Calculated properties

jadarite NaLiHSiB₃O₈
functional: vdW-DF2
conventional cell volume: 615.0 Å³
number of atoms in the cell: 60